ZrOSe (space group No. 198)
functional: r²SCAN
vibrational entropy (50 K): 4.8 J/(mol K)
vibrational entropy (100 K): 20.1 J/(mol K)
vibrational entropy (200 K): 51.3 J/(mol K)
vibrational entropy (298 K): 75.6 J/(mol K)
vibrational entropy (600 K): 123.9 J/(mol K)
vibrational entropy (1000 K): 161.1 J/(mol K)

La6CoIrAu2 (space group P21/c)
functional: r²SCAN
energy above hull: 65 meV/atom
cohesive energy: 4.77 eV/atom
states at Fermi level: 0.99 per eV per atom
unenhanced Sommerfeld coefficient: 23.3 mJ/(mol K²)
density: 8.19 g/cm³
formation energy with spin-orbit coupling: -0.550 eV/atom

ScFe2BC (space group No. 63)
functional: r²SCAN
energy above hull: 75 meV/atom
cohesive energy: 5.78 eV/atom
states at Fermi level: 0.34 per eV per atom
unenhanced Sommerfeld coefficient: 4.00 mJ/(mol K²)
density: 5.55 g/cm³

Ba3Co4Sn16 (space group No. 139)
functional: r²SCAN
energy above hull: 104 meV/atom
cohesive energy: 3.52 eV/atom
states at Fermi level: 0.52 per eV per atom
unenhanced Sommerfeld coefficient: 28.3 mJ/(mol K²)
density: 7.04 g/cm³
formation energy with spin-orbit coupling: -0.169 eV/atom

AuSn in which Co and Zn respectively replace 1 of 10 Au and 2 of 10 Sn atoms
functional: r²SCAN
volume change on forming from the elements: 1.42 %
heat of formation: -0.1606 eV/atom
energy above competing phases: 0.0249 eV/atom

PtCu3 (space group No. 47)
functional: GGA-PBEsol
lowest optical phonon at the zone centre (negative if imaginary): 108.7 cm⁻¹
mean linear thermal expansion coefficient at 300 K: 11.79 10⁻⁶/K
mean Grüneisen parameter at 300 K: 2.113
heat capacity at constant pressure at 300 K: 97.72 J/(mol K)
entropy at 298.15 K: 136.08 J/(mol K)

La4Pd12Zn (space group No. 229)
functional: r²SCAN
energy above hull: 0.0 meV/atom
cohesive energy: 4.75 eV/atom
states at Fermi level: 0.14 per eV per atom
unenhanced Sommerfeld coefficient: 5.4 mJ/(mol K²)
density: 9.96 g/cm³

TmFe4Si2 (space group No. 58)
functional: r²SCAN
energy above hull: 12 meV/atom
states at Fermi level: 0.41 per eV per atom
unenhanced Sommerfeld coefficient: 6.79 mJ/(mol K²)
density: 7.64 g/cm³
net moment without 4f moments: 9.02 μB per formula unit

CaNpRh5P2 (space group P4/mmm)
functional: r²SCAN
energy above hull: 0.0 meV/atom
cohesive energy: 5.45 eV/atom
states at Fermi level: 0.41 per eV per atom
unenhanced Sommerfeld coefficient: 8.55 mJ/(mol K²)
density: 9.78 g/cm³
formation energy with spin-orbit coupling: -0.963 eV/atom

V4Mo3Fe (space group No. 123)
functional: r²SCAN
energy above hull: 23 meV/atom
cohesive energy: 5.13 eV/atom
states at Fermi level: 0.59 per eV per atom
unenhanced Sommerfeld coefficient: 11.12 mJ/(mol K²)
density: 8.15 g/cm³

YCoBN (space group No. 129)
functional: PBEsol+DMFT
electronic heat capacity coefficient γ: 3.096 mJ/(mol K²)

PdS (space group No. 131)
functional: PBEsol+DMFT
electronic heat capacity coefficient γ: 0.254 mJ/(mol K²)

Ti2MoCu (space group No. 225)
functional: PBEsol+DMFT
electronic heat capacity coefficient γ: 8.020 mJ/(mol K²)

Sc7HfIr16Al8 (space group No. 225)
functional: first-order quasi-harmonic phonons in HSE06 (with r²SCAN's k-mesh correction)
mean linear thermal expansion at 300 K by HSE06: 7.1 10⁻⁶/K
mean linear thermal expansion from 300 to 1000 K by HSE06: 7.6 10⁻⁶/K
mean Grüneisen parameter at 300 K by HSE06: 1.82
thermal pressure coefficient at 300 K by HSE06: 4.61 MPa/K
Reuss bulk modulus at 300 K by HSE06: 213.3 GPa
heat capacity at constant pressure at 300 K by HSE06: 736 J/(mol K)

VNi2Rh (space group No. 59)
functional: r²SCAN
energy above hull: 6 meV/atom
cohesive energy: 5.14 eV/atom
states at Fermi level: 0.55 per eV per atom
unenhanced Sommerfeld coefficient: 5.16 mJ/(mol K²)
density: 9.58 g/cm³

CuSbTeO6 (space group No. 163)
functional: r²SCAN+U
energy above hull: 104 meV/atom
states at Fermi level: 0.05 per eV per atom
unenhanced Sommerfeld coefficient: 1.08 mJ/(mol K²)
density: 6.11 g/cm³
formation energy with spin-orbit coupling: -1.148 eV/atom

Ba2Au4ZnGa3 (space group No. 115)
functional: r²SCAN
energy above hull: 10 meV/atom
cohesive energy: 3.38 eV/atom
states at Fermi level: 0.61 per eV per atom
unenhanced Sommerfeld coefficient: 14.4 mJ/(mol K²)
density: 9.75 g/cm³
formation energy with spin-orbit coupling: -0.619 eV/atom

Ir12Co2Ni (space group No. 87), -0.8% (001) biaxial strain
functional: PBEsol+DMFT
electronic heat capacity coefficient γ: 61.06 mJ/(mol K²)

Zr2NiAsP (space group No. 194)
functional: PBEsol+DMFT
electronic heat capacity coefficient γ: 2.020 mJ/(mol K²)

Li2CaMg10 (space group Fmmm)
functional: r²SCAN
energy above hull: 27 meV/atom
cohesive energy: 1.75 eV/atom
states at Fermi level: 0.58 per eV per atom
unenhanced Sommerfeld coefficient: 17.9 mJ/(mol K²)
density: 1.61 g/cm³

Ti6AgIn5 (space group No. 65)
functional: r²SCAN
energy above hull: 0.0 meV/atom
cohesive energy: 3.83 eV/atom
states at Fermi level: 0.27 per eV per atom
unenhanced Sommerfeld coefficient: 7.7 mJ/(mol K²)
density: 7.07 g/cm³

leonardsenite (MgAlF5·2H2O)
functional: r²SCAN
vibrational entropy (50 K): 9 J/(mol K)
vibrational entropy (100 K): 43 J/(mol K)
vibrational entropy (200 K): 125 J/(mol K)
vibrational entropy (298 K): 200 J/(mol K)
vibrational entropy (600 K): 367 J/(mol K)
vibrational entropy (1000 K): 506 J/(mol K)

La2RhIrGe2 (space group No. 26)
functional: r²SCAN
energy above hull: 49 meV/atom
cohesive energy: 5.61 eV/atom
states at Fermi level: 0.51 per eV per atom
unenhanced Sommerfeld coefficient: 7.20 mJ/(mol K²)
density: 9.57 g/cm³
formation energy with spin-orbit coupling: -0.912 eV/atom

TiSb3S8 (space group No. 166)
functional: r²SCAN+rVV10
vibrational entropy (50 K): 41 J/(mol K)
vibrational entropy (100 K): 120 J/(mol K)
vibrational entropy (200 K): 266 J/(mol K)
vibrational entropy (298 K): 372 J/(mol K)
vibrational entropy (600 K): 571 J/(mol K)
vibrational entropy (1000 K): 722 J/(mol K)

C15 HfNi2 (space group No. 227)
functional: r²SCAN
energy above hull: 42 meV/atom
cohesive energy: 5.68 eV/atom
states at Fermi level: 0.57 per eV per atom
unenhanced Sommerfeld coefficient: 3.99 mJ/(mol K²)
density: 12.15 g/cm³
formation energy with spin-orbit coupling: -0.463 eV/atom

Ba4Ga2O7 (space group No. 14)
functional: r²SCAN
isochoric heat capacity (50 K): 84 J/(mol K)
isochoric heat capacity (100 K): 165 J/(mol K)
isochoric heat capacity (200 K): 242 J/(mol K)
isochoric heat capacity (298 K): 276 J/(mol K)
isochoric heat capacity (600 K): 309 J/(mol K)
isochoric heat capacity (1000 K): 318 J/(mol K)

V4WAl (space group No. 65)
functional: r²SCAN
energy above hull: 93 meV/atom
cohesive energy: 5.16 eV/atom
states at Fermi level: 0.90 per eV per atom
unenhanced Sommerfeld coefficient: 12.72 mJ/(mol K²)
density: 8.16 g/cm³
formation energy with spin-orbit coupling: -0.115 eV/atom

TmFe4B (space group No. 191)
functional: r²SCAN
energy above hull: 21 meV/atom
states at Fermi level: 0.37 per eV per atom
unenhanced Sommerfeld coefficient: 5.22 mJ/(mol K²)
density: 8.70 g/cm³
net moment without 4f moments: 8.37 μB per formula unit

SrMg5P4 (space group No. 164)
functional: r²SCAN
vibrational entropy (50 K): 16 J/(mol K)
vibrational entropy (100 K): 69 J/(mol K)
vibrational entropy (200 K): 180 J/(mol K)
vibrational entropy (298 K): 265 J/(mol K)
vibrational entropy (600 K): 429 J/(mol K)
vibrational entropy (1000 K): 554 J/(mol K)

DyCo2B2 (space group No. 139)
functional: r²SCAN
vibrational entropy (50 K): 6.5 J/(mol K)
vibrational entropy (100 K): 26.0 J/(mol K)
vibrational entropy (200 K): 67.0 J/(mol K)
vibrational entropy (298 K): 102.0 J/(mol K)
vibrational entropy (600 K): 177.5 J/(mol K)
vibrational entropy (1000 K): 238.5 J/(mol K)

BiSbS3 (space group No. 62)
functional: r²SCAN+rVV10
vibrational entropy (50 K): 31.5 J/(mol K)
vibrational entropy (100 K): 75.0 J/(mol K)
vibrational entropy (200 K): 142.0 J/(mol K)
vibrational entropy (298 K): 188.0 J/(mol K)
vibrational entropy (600 K): 272.0 J/(mol K)
vibrational entropy (1000 K): 335.5 J/(mol K)

Ti2Ru5Al3(110) slab (space group No. 10), thickness t = 5.5 Å
functional: PBEsol+DMFT
electronic heat capacity coefficient γ: 18.17 mJ/(mol K²)